compound, space group, functional, result
tetragonal In3Ru, "P42/mnm, tetragonal", DFT-r2SCAN, electron Frohlich coupling 0.386; electron polaron binding 9.1 meV; electron polaron mass 0.78 m_e; hole Frohlich coupling 0.305; hole polaron binding 7.2 meV; hole polaron mass 0.44 m_e
orthorhombic Zn4Pd4Zr3, "Immm, orthorhombic", DFT-r2SCAN, reflectance (450 nm) 50 %; reflectance (550 nm) 60 %; reflectance (633 nm) 61 %; reflectance (650 nm) 62 %